Formula, Symmetry, Theory, Result
PtNiCoHf, "Pmmm, #47", r2SCAN, "ε″ (interband, 0.5 eV) 19; ε″ (interband, 0.75 eV) 20; ε″ (interband, 1 eV) 21; ε″ (interband, 1.25 eV) 23; ε″ (interband, 1.5 eV) 25; ε″ (interband, 2 eV) 37"
AuPd4La2P3, "P-4m2, #115", r2SCAN, "ε″ (interband, 0.5 eV) 58; ε″ (interband, 0.75 eV) 27; ε″ (interband, 1 eV) 22; ε″ (interband, 1.25 eV) 19; ε″ (interband, 1.5 eV) 18; ε″ (interband, 2 eV) 11"
Pd3Mo, "I4/mmm, #139", r2SCAN, "ε″ (interband, 0.5 eV) 51; ε″ (interband, 0.75 eV) 43; ε″ (interband, 1 eV) 38; ε″ (interband, 1.25 eV) 42; ε″ (interband, 1.5 eV) 41; ε″ (interband, 2 eV) 39"
Bi2CdU, "P4/mmm, #123", r2SCAN+rVV10, "ε″ (interband, 3 eV) 15; ε″ (interband, 5 eV) 8.3"
PtIr9Rh2, "P4/mmm, #123", r2SCAN, "ε″ (interband, 3 eV) 17; ε″ (interband, 5 eV) 5.1"
Y3Cu2Zn, P4/mmm, r2SCAN, "ε″ (interband, 0.5 eV) 63; ε″ (interband, 0.75 eV) 48; ε″ (interband, 1 eV) 33; ε″ (interband, 1.25 eV) 16; ε″ (interband, 1.5 eV) 10; ε″ (interband, 2 eV) 9.9"
Ga4InCu3La2, "P-4m2, #115", r2SCAN, "ε″ (interband, 0.5 eV) 62; ε″ (interband, 0.75 eV) 31; ε″ (interband, 1 eV) 25; ε″ (interband, 1.25 eV) 21; ε″ (interband, 1.5 eV) 17; ε″ (interband, 2 eV) 17"
AgVTi, "I4/mmm, #139", r2SCAN, "ε″ (interband, 0.5 eV) 76; ε″ (interband, 0.75 eV) 57; ε″ (interband, 1 eV) 38; ε″ (interband, 1.25 eV) 31; ε″ (interband, 1.5 eV) 31; ε″ (interband, 2 eV) 23"
Ga3AgSr, "I-4m2, #119", r2SCAN, "ε″ (interband, 0.5 eV) 41; ε″ (interband, 0.75 eV) 28; ε″ (interband, 1 eV) 16; ε″ (interband, 1.25 eV) 13; ε″ (interband, 1.5 eV) 14; ε″ (interband, 2 eV) 24"
Cu3Sc2Y3, "Immm, #71", r2SCAN, "ε″ (interband, 0.5 eV) 70; ε″ (interband, 0.75 eV) 51; ε″ (interband, 1 eV) 38; ε″ (interband, 1.25 eV) 23; ε″ (interband, 1.5 eV) 15; ε″ (interband, 2 eV) 10"
MnCr3Nb2, "R-3m, #166", r2SCAN, "ε″ (interband, 3 eV) 23; ε″ (interband, 5 eV) 12"
Pd12MoMg3, "P4/mmm, #123", r2SCAN, "ε″ (interband, 0.5 eV) 103; ε″ (interband, 0.75 eV) 81; ε″ (interband, 1 eV) 56; ε″ (interband, 1.25 eV) 41; ε″ (interband, 1.5 eV) 35; ε″ (interband, 2 eV) 20"
AlPd3La2, "P63/mmc, #194", r2SCAN, "ε″ (interband, 3 eV) 13; ε″ (interband, 5 eV) 8.1"
Zn6Ba2Ge3, "P-62m, #189", r2SCAN, "ε″ (interband, 3 eV) 18; ε″ (interband, 5 eV) 6.0"
Ag2K2Te3, "Cmcm, #63", r2SCAN+rVV10, "ε″ (interband, 3 eV) 3.3; ε″ (interband, 5 eV) 7.4"
GaRu3Ge2, "P4/mmm, #123", r2SCAN, "ε″ (interband, 3 eV) 15; ε″ (interband, 5 eV) 6.9"
ZnRhCaGe2, "I-4m2, #119", r2SCAN, "ε″ (interband, 3 eV) 14; ε″ (interband, 5 eV) 7.6"
YSbTe, "I4/mmm, #139", r2SCAN+rVV10, "ε″ (interband, 0.5 eV) 11; ε″ (interband, 0.75 eV) 6.4; ε″ (interband, 1 eV) 15; ε″ (interband, 1.25 eV) 9.0; ε″ (interband, 1.5 eV) 7.9; ε″ (interband, 2 eV) 6.1"
La3MgAg2, P4/mmm, r2SCAN, "ε″ (interband, 0.5 eV) 61; ε″ (interband, 0.75 eV) 35; ε″ (interband, 1 eV) 25; ε″ (interband, 1.25 eV) 25; ε″ (interband, 1.5 eV) 23; ε″ (interband, 2 eV) 13"
LuPt2Cu3, R3m, r2SCAN, "ε″ (interband, 0.5 eV) 22; ε″ (interband, 0.75 eV) 65; ε″ (interband, 1 eV) 54; ε″ (interband, 1.25 eV) 43; ε″ (interband, 1.5 eV) 34; ε″ (interband, 2 eV) 24"
Au3CuY2, "P4mm, #99", r2SCAN, "ε″ (interband, 3 eV) 13; ε″ (interband, 5 eV) 7.9"
SnIrRuMn, "F-43m, #216", r2SCAN, "ε″ (interband, 0.5 eV) 20; ε″ (interband, 0.75 eV) 15; ε″ (interband, 1 eV) 19; ε″ (interband, 1.25 eV) 17; ε″ (interband, 1.5 eV) 17; ε″ (interband, 2 eV) 15"
Ag2MgBa3, "P4/mmm, #123", r2SCAN, "ε″ (interband, 0.5 eV) 38; ε″ (interband, 0.75 eV) 13; ε″ (interband, 1 eV) 10; ε″ (interband, 1.25 eV) 8.3; ε″ (interband, 1.5 eV) 6.6; ε″ (interband, 2 eV) 8.2"
RhCrV2, "P4/mmm, #123", r2SCAN, "ε″ (interband, 3 eV) 26; ε″ (interband, 5 eV) 11"
Ni2ScCaP2, "P-3m1, #164", r2SCAN, "ε″ (interband, 3 eV) 7.4; ε″ (interband, 5 eV) 8.0"
NiMn2N, "P63/mmc, #194", r2SCAN, "ε″ (interband, 3 eV) 14; ε″ (interband, 5 eV) 7.3"
Bi3RhTe, "P21/m, #11", r2SCAN+rVV10, "ε″ (interband, 0.5 eV) 34; ε″ (interband, 0.75 eV) 25; ε″ (interband, 1 eV) 28; ε″ (interband, 1.25 eV) 27; ε″ (interband, 1.5 eV) 25; ε″ (interband, 2 eV) 21"
Ru2Sr2O7, "Fd-3m, #227", r2SCAN, "ε″ (interband, 0.5 eV) 3.5; ε″ (interband, 0.75 eV) 2.0; ε″ (interband, 1 eV) 3.4; ε″ (interband, 1.25 eV) 6.5; ε″ (interband, 1.5 eV) 9.8; ε″ (interband, 2 eV) 10"
ZnCoZr3, "C2/m, #12", r2SCAN, "ε″ (interband, 3 eV) 14; ε″ (interband, 5 eV) 8.0"
Ag5Se, "P-62m, #189", r2SCAN, "ε″ (interband, 0.5 eV) 22; ε″ (interband, 0.75 eV) 24; ε″ (interband, 1 eV) 23; ε″ (interband, 1.25 eV) 24; ε″ (interband, 1.5 eV) 19; ε″ (interband, 2 eV) 15"
Sr2Ge2Sb, "P4/mbm, #127", r2SCAN+rVV10, "ε″ (interband, 0.5 eV) 28; ε″ (interband, 0.75 eV) 16; ε″ (interband, 1 eV) 18; ε″ (interband, 1.25 eV) 29; ε″ (interband, 1.5 eV) 30; ε″ (interband, 2 eV) 21"
Cu3SeS, "P63mc, #186", r2SCAN, "ε″ (interband, 3 eV) 4.6; ε″ (interband, 5 eV) 6.6"